Calculated properties

AgFeCr₂O₈ (space group P3̄m1) was studied in r2SCAN+U, where its mean Bader basin volume (Ag) equals 17.6 Å³, its mean Bader basin volume (Fe) equals 7.4 Å³, its mean Bader basin volume (Cr) equals 7.2 Å³ and its mean Bader basin volume (O) equals 15.3 Å³. Rb₂LiMnH₆ (space group P3̄m1) was studied in r²SCAN, where its mean Bader basin volume (Rb) equals 29.0 Å³, its mean Bader basin volume (Li) equals 3.4 Å³, its mean Bader basin volume (Mn) equals 11.3 Å³ and its mean Bader basin volume (H) equals 12.4 Å³. TlAgMgCl₄ (space group P2₁/m) was studied in r2SCAN+rVV10, where its mean Bader basin volume (Tl) equals 31.0 Å³, its mean Bader basin volume (Ag) equals 20.6 Å³, its mean Bader basin volume (Mg) equals 5.8 Å³ and its mean Bader basin volume (Cl) equals 30.8 Å³. CoPdP₂O₇ (space group C2) was studied in r2SCAN+U, where its mean Bader basin volume (Co) equals 9.8 Å³, its mean Bader basin volume (Pd) equals 16.3 Å³, its mean Bader basin volume (P) equals 2.8 Å³ and its mean Bader basin volume (O) equals 13.7 Å³. Within r²SCAN, LaZnGe (space group P6̄m2) is found to have a mean Bader basin volume (La) of 23.8 Å³, a mean Bader basin volume (Zn) of 19.6 Å³ and a mean Bader basin volume (Ge) of 26.2 Å³. RbCuCl₃ (space group C2/c) was studied in r2SCAN+U+rVV10, where its mean Bader basin volume (Rb) equals 27.4 Å³, its mean Bader basin volume (Cu) equals 10.5 Å³ and its mean Bader basin volume (Cl) equals 28.5 Å³. Within r²SCAN, Tm₅Ir₄Ge₁₀ (space group P4/mbm) is found to have a mean Bader basin volume (Tm) of 15.4 Å³, a mean Bader basin volume (Ir) of 22.5 Å³ and a mean Bader basin volume (Ge) of 18.7 Å³. Within r²SCAN, TiTa₂S₄ (space group C2/m) is found to have a mean Bader basin volume (Ti) of 10.2 Å³, a mean Bader basin volume (Ta) of 13.2 Å³ and a mean Bader basin volume (S) of 21.4 Å³. Within r²SCAN, HoHg (space group Pm-3m) is found to have a mean Bader basin volume (Ho) of 17.8 Å³ and a mean Bader basin volume (Hg) of 31.7 Å³. CaMg₁₄Ga (space group Amm2) was studied in r²SCAN, where its mean Bader basin volume (Ca) equals 15.5 Å³, its mean Bader basin volume (Mg) equals 21.6 Å³ and its mean Bader basin volume (Ga) equals 44.0 Å³. Tl₃InU₂Se₆ (space group C2/m) was studied in r2SCAN+rVV10, where its mean Bader basin volume (Tl) equals 30.9 Å³, its mean Bader basin volume (In) equals 19.2 Å³, its mean Bader basin volume (U) equals 22.0 Å³ and its mean Bader basin volume (Se) equals 32.1 Å³. ordered CdSe₀.₅S₀.₅ (space group P3m1) was studied in r2SCAN+rVV10, where its mean Bader basin volume (Cd) equals 21.3 Å³, its mean Bader basin volume (Se) equals 33.7 Å³ and its mean Bader basin volume (S) equals 30.5 Å³.